IrCu2 (Immm); HSE (remark: without LO-TO splitting); maximum zone-center phonon frequency (no LO-TO splitting) 200 1/cm
triclinic F1 In1 Te1 (#2); vdW-DF (remark: doubtful: it includes the strain energy of another functional's geometry); formation energy -1.3 eV per atom
monoclinic Al1 Cu1 Fe1 O4 (#4); HSE; largest magnitude of the magnetisation integrated over one Fe-centred atomic sphere 3.83 μB; largest magnitude of the magnetisation integrated over one Cu-centred atomic sphere 0.75 μB; largest magnitude of the magnetisation integrated over one O-centred atomic sphere 0.21 μB
Fm-3m MgO(100) on a F-43m GaAs(110) substrate; r2SCAN+rVV10; interfacial work of separation 0.301 J/m²; shortest interfacial contact distance 3.05 Å; interface dipole potential -0.102 eV
orthorhombic Ru2 W1 (#63); r²SCAN; formation energy 0.1 eV per atom
rhombohedral N3 Sn2 Ti5 (#166); r²SCAN; (ρλ)_max (worst transport axis) 20.2 ×10⁻¹⁶ Ω m²
hexagonal Pd6 Si1 Zn2 (#189); r²SCAN; real dielectric function ε1(633 nm) -9.6; imaginary permittivity ε″ at 633 nm 15
Rb4Pu3ZrSe8 (R-3m); r2SCAN+rVV10; Zr–Se nearest-neighbor distance 2.76 Å; Pu–Se nearest-neighbor distance 2.93 Å; Rb–Se nearest-neighbor distance 3.37 Å
PbS (Amm2); HSE; calculated minimum direct band gap 1.241 eV; vs experimental value: PbS (rocksalt, Fm-3m): smallest direct gap = 0.41 eV (300 K)
trigonal Ba3 Fe2 Hf1 O9 (#164); r2SCAN+U; calculated band-gap energy (incl. SOC) 0.00 eV
CsRbTc2O8 (R-3m); r²SCAN; zz component of the Cs electric-field-gradient tensor in its principal axis system 1.03 ×10²¹ V/m²; EFG asymmetry parameter η at the Cs site 0.00; unsigned quadrupole coupling constant (QCC) of Cs 0.086 MHz; highest nuclear quadrupole resonance frequency of cesium 0.018 MHz; zz component of the Rb electric-field-gradient tensor in its principal axis system -7.70 ×10²¹ V/m²; EFG asymmetry parameter η at the Rb site 0.00
tetragonal Ge1 O4 Ti1 (#119), -3.6% biaxial strain in the (110) plane; GGA-PBEsol; wavenumber of the lowest-lying optical phonon at the Brillouin zone centre (negative if imaginary) 170.2 1/cm; mean clamped-ion dielectric constant 5.322; isotropically averaged refractive index n(λ → ∞) 2.307